nickelous bromide [Pa-3] | PET-OMat-S (machine-learned potential) (remark: not the ground state) | volume of the conventional unit cell 254.2 Å³ | number of atoms in the cell 12 | volume per atom 21.18 Å³
Pb3HgSe2Te2 [R-3m] | HSE03 | unit cell volume (hexagonal axes, 24 atoms) 726.4 Å³ | volume per atom 30.27 Å³
Ag16Hg7Ge8NbO32 [P1] | r²SCAN | volume of the conventional unit cell 963.8 Å³ | number of atoms in the cell 64
InGaAlAs3 [Pmn21] | GGA-PBEsol | volume of the unit cell (12 atoms) 294.9 Å³
BaCuAgSnS3Se [P1] | GGA-PBEsol | unit cell volume 194.8 Å³ | number of atoms in the cell 8
Er2OsAl3 [P63/mmc] | r²SCAN | conventional cell volume (12 atoms) 223.1 Å³ | volume per atom 18.59 Å³
AgCuCl2 [R3m] | r2SCAN+rVV10 | unit cell volume (hexagonal axes, Z = 3) 246.8 Å³ | volume per atom 20.57 Å³
metaboric acid [P32] | r2SCAN+rVV10 | cell volume 79.56 Å³ | number of formula units Z 3 | volume per atom 6.630 Å³
Zr2TaS6 [C2/m] | r2SCAN+rVV10 | unit cell volume 388.3 Å³ | number of formula units Z 2
Ca3PdN [Pm-3m] | r²SCAN | cell volume V 108.8 Å³ | number of atoms in the cell 5 | volume per atom 21.77 Å³
Fe7Pt [Im-3m] | r²SCAN | unit-cell volume 197.8 Å³ | number of formula units Z 2 | volume per atom 12.36 Å³
NaYS2 [R-3m] | r²SCAN | unit cell volume (hexagonal axes, 12 atoms) 271.8 Å³
Tc5Si3 [I4/mcm] | r²SCAN | volume of the conventional unit cell (Z = 4) 425.0 Å³
Li2GeSi [P4/mmm] | GGA-PBE | cell volume 59.56 Å³ | number of formula units Z 1
alpha-aluminium trifluoride [R-3c] | GGA-PBEsol | unit cell volume (hexagonal axes) 265.0 Å³ | number of atoms in the cell 24
tin(II) oxide [Pmn21] | r2SCAN+rVV10 | unit cell volume 76.09 Å³ | number of formula units Z 2
Ti4N [Cmmm] | r²SCAN | conventional cell volume (10 atoms) 145.8 Å³
FeB-type manganese monoboride [Pnma] | PET-OMat-S (machine-learned potential) | unit cell volume 67.04 Å³ | number of formula units Z 4 | volume per atom 8.379 Å³
titanium(IV) oxide [P42/nmc] | Buckingham (force field) | unit cell volume (6 atoms) 57.42 Å³
Cs2AgInCl6 double perovskite [Fm-3m] | r2SCAN+D3(BJ)+SOC | unit cell volume 1141 Å³ | number of formula units Z 4
AgInSn [F-43m] | GGA-PBEsol | volume of the unit cell 301.5 Å³ | number of formula units Z 4
GaAlB3N5 [R3m] | LDA | unit cell volume (hexagonal axes, Z = 3) 230.2 Å³ | volume per atom 7.672 Å³
Rb4Sr2TiAs4 [Cc] | r2SCAN+rVV10 | conventional cell volume (Z = 4) 1480 Å³ | volume per atom 33.63 Å³
Mg3Bi2S2Cl8 [C2/m] | r2SCAN+D3(BJ) | volume of the unit cell 727.5 Å³ | number of formula units Z 2
Ti4Co8Sn3Si [I4/mmm] | r²SCAN | volume of the unit cell 426.2 Å³ | number of formula units Z 2
Cs3Au3Bi2 [R-3m] | r²SCAN | unit-cell volume (hexagonal axes) 928.8 Å³ | number of formula units Z 3
Na2SrO2 [P-3m1] | GGA-PBEsol | cell volume V 75.18 Å³ | number of atoms in the cell 5
Mg3Cd3Zn2O8 [P4mm] | MACE-MPA-0 (machine-learned potential) | unit cell volume 183.5 Å³ | number of formula units Z 1
Mo3Cu [P2/m] | PET-OMat-S (machine-learned potential) | unit cell volume (4 atoms) 59.82 Å³
CuRu2P2I2 [F-43m] | PET-MAD-S 1.6 (machine-learned potential) | unit cell volume 1231 Å³ | number of atoms in the cell 56
Ba2Cd3Al [Pmc21] | r2SCAN+rVV10 | unit cell volume (Z = 2) 362.3 Å³
YInH6 [R-3m] | GGA-PBEsol | cell volume V (hexagonal axes, 24 atoms) 218.6 Å³